Computed values

r2SCAN meta-GGA predicts that Nb$_{6}$PtAg [Pm$\bar{3}$] has a mean Bader charge on niobium atoms of 0.55 e, a mean Bader charge on platinum atoms of -2.06 e and a mean Bader charge on silver atoms of -1.27 e.

r2SCAN+U gives Sr4LaMn5O13 [P2/m] a mean Bader charge on strontium atoms of 1.60 e, a mean Bader charge on lanthanum atoms of 2.16 e, a mean Bader charge on manganese atoms of 1.74 e and a mean Bader charge on oxygen atoms of -1.33 e.

r2SCAN meta-GGA gives SrTiPd$_{6}$ [P4/mmm] a mean Bader charge on strontium atoms of 1.27 e, a mean Bader charge on titanium atoms of 1.60 e and a mean Bader charge on palladium atoms of -0.48 e.

r2SCAN meta-GGA gives KIr(PO4)2 [C2/m] a mean Bader charge on potassium atoms of 0.91 e, a mean Bader charge on iridium atoms of 2.20 e, a mean Bader charge on phosphorus atoms of 3.85 e and a mean Bader charge on oxygen atoms of -1.35 e.

r2SCAN+rVV10 predicts that (C$_{6}$H$_{10}$O$_{4}$N$_{2}$)Cl$_{2}$ [P$\bar{1}$] has a mean Bader charge on carbon atoms of 0.53 e, a mean Bader charge on hydrogen atoms of 0.54 e, a mean Bader charge on oxygen atoms of -1.20 e, a mean Bader charge on nitrogen atoms of -1.17 e and a mean Bader charge on chlorine atoms of -0.73 e.

r2SCAN meta-GGA predicts that Hf$_{3}$NiIr$_{2}$ZnAl$_{2}$ [Amm2] has a mean Bader charge on hafnium atoms of 1.69 e, a mean Bader charge on nickel atoms of -2.37 e, a mean Bader charge on iridium atoms of -2.72 e, a mean Bader charge on zinc atoms of -0.19 e and a mean Bader charge on aluminum atoms of 1.47 e.

r2SCAN+rVV10 predicts that C$_{17}$H$_{13}$N [C2/c] has a mean Bader charge on carbon atoms of 0.03 e, a mean Bader charge on hydrogen atoms of 0.06 e and a mean Bader charge on nitrogen atoms of -1.32 e.

r2SCAN+U predicts that NiFeGaO4 [P4122] has a mean Bader charge on nickel atoms of 1.32 e, a mean Bader charge on iron atoms of 1.94 e, a mean Bader charge on gallium atoms of 1.93 e and a mean Bader charge on oxygen atoms of -1.30 e.

r2SCAN meta-GGA gives TiMoGaC [P6$_{3}$mc] a mean Bader charge on titanium atoms of 1.49 e, a mean Bader charge on molybdenum atoms of 0.85 e, a mean Bader charge on gallium atoms of -0.61 e and a mean Bader charge on carbon atoms of -1.74 e.

r2SCAN meta-GGA gives Ba$_{3}$SrMg [Pm$\bar{3}$m] a mean Bader charge on barium atoms of 0.60 e, a mean Bader charge on strontium atoms of 0.02 e and a mean Bader charge on magnesium atoms of -1.81 e.

r2SCAN meta-GGA predicts that Ag3Bi7S12 [C2/m] has a mean Bader charge on silver atoms of 0.48 e, a mean Bader charge on bismuth atoms of 1.35 e and a mean Bader charge on sulfur atoms of -0.91 e.

r2SCAN+rVV10 gives Sr$_{2}$Y$_{2}$Bi$_{2}$P [I4/mmm] a mean Bader charge on strontium atoms of 1.39 e, a mean Bader charge on yttrium atoms of 1.63 e, a mean Bader charge on bismuth atoms of -1.95 e and a mean Bader charge on phosphorus atoms of -2.14 e.

r2SCAN meta-GGA predicts that Ta2Co2Zn [P4/mbm] has a mean Bader charge on tantalum atoms of 1.13 e, a mean Bader charge on cobalt atoms of -1.07 e and a mean Bader charge on zinc atoms of -0.13 e.

r2SCAN meta-GGA gives Ac3Si2O7Cl3 [P21] a mean Bader charge on actinium atoms of 2.35 e, a mean Bader charge on silicon atoms of 3.31 e, a mean Bader charge on oxygen atoms of -1.62 e and a mean Bader charge on chlorine atoms of -0.78 e.

r2SCAN+rVV10 gives PbBi$_{6}$PtI$_{12}$ [R$\bar{3}$] a mean Bader charge on lead atoms of 0.99 e, a mean Bader charge on bismuth atoms of 0.92 e, a mean Bader charge on platinum atoms of -1.26 e and a mean Bader charge on iodine atoms of -0.44 e.

r2SCAN meta-GGA predicts that ZrIrCu$_{2}$ [I4/mmm] has a mean Bader charge on zirconium atoms of 1.70 e, a mean Bader charge on iridium atoms of -1.31 e and a mean Bader charge on copper atoms of -0.19 e.

r2SCAN meta-GGA gives IrCuGa$_{4}$ [I4$_{1}$/amd] a mean Bader charge on iridium atoms of -1.37 e, a mean Bader charge on copper atoms of -0.51 e and a mean Bader charge on gallium atoms of 0.47 e.

r2SCAN meta-GGA gives ordered Mg$_{0.2}$Zn$_{0.8}$Ga [C2/m] a mean Bader charge on magnesium atoms of 1.49 e, a mean Bader charge on zinc atoms of -0.13 e and a mean Bader charge on gallium atoms of -0.19 e.

r2SCAN meta-GGA gives TiNi$_{6}$Zn$_{3}$ [P2$_{1}$/m] a mean Bader charge on titanium atoms of 1.40 e, a mean Bader charge on nickel atoms of -0.35 e and a mean Bader charge on zinc atoms of 0.23 e.

r2SCAN+rVV10 predicts that LaAs$_{2}$ [Cmce] has a mean Bader charge on lanthanum atoms of 1.60 e and a mean Bader charge on arsenic atoms of -0.80 e.

r2SCAN+U gives AlVMoO$_{6}$ [P4$_{2}$nm] a mean Bader charge on aluminum atoms of 2.60 e, a mean Bader charge on vanadium atoms of 2.26 e, a mean Bader charge on molybdenum atoms of 2.72 e and a mean Bader charge on oxygen atoms of -1.26 e.

r2SCAN meta-GGA gives Sr$_{2}$Pd$_{2}$In [Immm] a mean Bader charge on strontium atoms of 1.31 e, a mean Bader charge on palladium atoms of -1.13 e and a mean Bader charge on indium atoms of -0.36 e.

r2SCAN+U gives Mn$_{3}$O$_{2}$F$_{4}$ [C2] a mean Bader charge on manganese atoms of 1.83 e, a mean Bader charge on oxygen atoms of -1.16 e and a mean Bader charge on fluorine atoms of -0.79 e.

r2SCAN+rVV10 gives Cs$_{3}$La$_{2}$DySe$_{6}$ [C2/m] a mean Bader charge on cesium atoms of 0.77 e, a mean Bader charge on lanthanum atoms of 1.86 e, a mean Bader charge on dysprosium atoms of 1.91 e and a mean Bader charge on selenium atoms of -1.32 e.